Calculated properties

r²SCAN gives CoRhSi (P4/nmm, no. 129) a field gradient Vzz (Co) of -3.19 ×10²¹ V/m², a field gradient's asymmetry (Co) of 0.26, a quadrupole coupling size (Co) of 32.4 MHz, a highest NQR line (Co) of 6.90 MHz, a field gradient Vzz (Rh) of -4.59 ×10²¹ V/m² and a field gradient's asymmetry (Rh) of 0.05.

r²SCAN predicts that Li7SbO6 (R3, no. 146) has a bulk over shear modulus of 1.59, a longitudinal sound speed of 7.25 km/s, a transverse sound speed of 4.24 km/s, a mean sound speed of 4.70 km/s, a Debye temperature of 669 K and a minimum lattice thermal conductivity of 2.0 W/(m K).

r²SCAN predicts that a (110) slab of anti-rutile Ti2N has an adsorption energy of whole H2 in r2SCAN of -0.59 eV.

r2SCAN+U gives LiVP2O7 (P21, no. 4) (evaluated at temperature T = 300 K) a frequency below which heat is carried in 100 nm grains (50%) of 75 cm-1 and a frequency below which heat is carried in 100 nm grains (90%) of 216 cm-1.

r²SCAN predicts that YRhZn (Cmcm, no. 63) has a unscreened plasma energy of free electrons of 4.19 eV, a least unscreened plasma energy over polarisations of 3.32 eV, a lowest plasmon of 13.11 eV, a sunlight absorbed by an opaque piece of 42 %, a daylight through a 10 nm film of 30 % and a width of hyperbolic range of 0.00 eV.

r²SCAN predicts that a B_i center in amorphous Al40O60 (site-averaged, E_F at the VBM, referenced to α-rhombohedral B) (remark: the same calculation in HSE06 failed its lab check; a learned potential made the glass) has a formation energy (charge +3) of -5.56 eV, a formation energy (charge +2) of -2.24 eV and a formation energy (charge +1) of -0.39 eV.

r²SCAN gives Sc3Nb2C4 (C2/m, no. 12) a reflectance (450 nm) of 37 %, a reflectance (550 nm) of 42 %, a reflectance (633 nm) of 46 % and a reflectance (650 nm) of 46 %.

r2SCAN shifted to the HSE06 gap predicts that Sr2SiO4 (P21/m, no. 11) has an onset of direct absorption at 1 per μm of 6.75 eV, a calculated onset above band gap of 0.83 eV, an onset of direct absorption at 10 per μm of 7.34 eV, a direct absorption at 589 nm of 0.00 per μm and an efficiency of an ideal solar cell 0.5 μm thick by direct absorption of 0.0 %.